MACE-MPA-0 (machine-learned potential) gives rhombohedral MgGa2HfO6 (R3, #146) a unit cell volume (hexagonal axes) of 325.2 Å³, a number of atoms in the cell of 30 and a volume per atom of 10.84 Å³.

r²SCAN predicts that monoclinic KCuH2 (C2/c, #15) has a volume of the conventional unit cell (Z = 4) of 252.5 Å³ and a volume per atom of 15.78 Å³.

r²SCAN predicts that Re3As7 (Im-3m) has a unit cell volume (Z = 4) of 680.0 Å³ and a volume per atom of 17.00 Å³.

HSE gives hexagonal Pd2Te (P63/mmc, #194) a volume of the conventional unit cell (6 atoms) of 115.6 Å³.

SevenNet-l3i5 (machine-learned potential) gives tetragonal Mn2As (P4/nmm, #129) a cell volume V of 82.73 Å³ and a number of formula units Z of 2.

PET-MAD-S 1.6 (machine-learned potential) gives orthorhombic CsRbSn2F6 (Amm2, #38) a cell volume of 447.3 Å³ and a number of formula units Z of 2.

r²SCAN gives cubic HfMoZn4 (F-43m, #216) a unit cell volume of 353.5 Å³, a number of formula units Z of 4 and a volume per atom of 14.73 Å³.

r2SCAN+rVV10 gives trigonal TaPd2P2 (P-3m1, #164) a unit-cell volume (Z = 1) of 77.80 Å³ and a volume per atom of 15.56 Å³.

PBE+U predicts that spinel MgRh2O4 has a volume of the conventional unit cell (Z = 8) of 643.6 Å³.

DFT-LDA gives CsCl-type InTe a cell volume V (Z = 1) of 54.33 Å³ and a volume per atom of 27.16 Å³.

r²SCAN gives cubic Ti6AgCd (Pm-3, #200) a unit cell volume of 138.0 Å³ and a number of formula units Z of 1.

PET-OMat-S (machine-learned potential) predicts that rhombohedral TiBiFe2O6 (R3, #146) has a unit cell volume (hexagonal axes) of 364.6 Å³, a number of formula units Z of 3 and a volume per atom of 12.15 Å³.

r2SCAN+D3(BJ) gives tetragonal MgAl2Se4 (P-42m, #111) a cell volume (7 atoms) of 173.1 Å³.

r²SCAN gives monoclinic CsBiP2Se6 (Pc, #7) a cell volume (20 atoms) of 653.8 Å³.

r2SCAN+SOC predicts that tetragonal HfTaGe (P4/nmm, #129) has a unit cell volume (6 atoms) of 109.2 Å³.

r2SCAN+rVV10 gives triclinic TlInSi2Se6 (P1, #1) a volume of the unit cell (20 atoms) of 541.6 Å³ and a volume per atom of 27.08 Å³.

PBE+U gives SrFeCrF7 (C2/c) a unit cell volume (Z = 4) of 529.2 Å³.

r2SCAN+rVV10 gives orthorhombic NaTiCl4 (Cmcm, #63) a volume of the unit cell of 558.5 Å³ and a number of atoms in the cell of 24.

r²SCAN predicts that tetragonal TiRh4ZnCdAl (P4mm, #99) has a conventional cell volume (16 atoms) of 229.2 Å³.

GGA-PBEsol predicts that orthorhombic Mg2AgF5 (Cmcm, #63) has a unit cell volume of 399.1 Å³ and a number of atoms in the cell of 32.

r²SCAN predicts that Ca6AgIn2 (P42/mnm) has a volume of the conventional unit cell of 566.1 Å³ and a number of formula units Z of 2.

PBE+D3(BJ) predicts that orthorhombic RbSrCl3 (Cmcm, #63) has a cell volume V of 638.2 Å³ and a number of formula units Z of 4.

GGA-PBEsol predicts that tetragonal Hf4NbN5 (I4/m, #87) has a conventional cell volume of 224.8 Å³ and a number of atoms in the cell of 20.

PET-OMAD-S (machine-learned potential) gives orthorhombic Mg2HgZnTe4 (Pmm2, #25) a cell volume V of 257.9 Å³ and a number of atoms in the cell of 8.

HSEsol gives tetragonal Rb8KNa15Sb8Se32 (I-4, #82) a unit cell volume of 4054 Å³, a number of atoms in the cell of 128 and a volume per atom of 31.67 Å³.

r2SCAN+rVV10 gives monoclinic MoTe5O18 (Pc, #7) a volume of the conventional unit cell (Z = 2) of 548.2 Å³.

r2SCAN+rVV10 gives RhTe8 (P-1) a unit cell volume of 274.4 Å³ and a number of formula units Z of 1.

mBEEF gives cubic TaIrCu4 (F-43m, #216) a cell volume (Z = 4) of 294.3 Å³.

GGA-PBEsol predicts that tetragonal Ca2LaGeN (P4/mmm, #123) has a unit cell volume of 112.5 Å³ and a number of atoms in the cell of 5.

r²SCAN gives Hf3Nb2O10 (R-3m) a unit cell volume (hexagonal axes) of 472.4 Å³ and a number of atoms in the cell of 45.

r²SCAN predicts that monoclinic La2Be2TiO7 (P21, #4) has a conventional cell volume (24 atoms) of 301.4 Å³.

PBE+D3(BJ) predicts that half-Heusler MgAuSn (F-43m, #216) has a volume of the conventional unit cell (Z = 4) of 269.6 Å³.